Calculated properties

MnPd2F6 in #3 by r2SCAN+U -> total magnetic moment 1.00 μB per formula unit
Sr2SbVO6 in #123 by SCAN (remark: another spin order may be lower) -> total magnetic moment 1.72 μB per formula unit
L21 Ru2FeSn by WC -> total spin moment 4.13 μB/formula unit
AlSb2Se2Br5 in P-1 by r2SCAN+D4 -> net moment 0.00 μB/formula unit
CaSi(BO3)2 in R-3 by HSE06 hybrid DFT -> total magnetic moment per formula unit 0.00 μB
Mo3Pt3Co2 in Pmm2 by GGA-PBEsol (remark: another spin order may be lower) -> magnetic moment per formula unit 2.87 μB
LiCaGdS3 in #12 by r2SCAN meta-GGA -> magnetic moment per formula unit 0.00 μB
L12 Pd3Fe in Pm-3m by GGA-PBE -> total spin moment 4.23 μB/formula unit
CdMn2ZnTe4 in #8 by GGA-PBE (remark: another spin order may be lower) -> total magnetic moment 10.0 μB per formula unit
Na2MnGeSe4 in #82 by r2SCAN+rVV10 -> total magnetic moment per formula unit 0.00 Bohr magnetons
Rb3CrS4 in #42 by r2SCAN meta-GGA -> magnetic moment 1.00 μB per formula unit
Mg3MnO4 in #221 by r2SCAN+U -> magnetic moment per formula unit 0.00 μB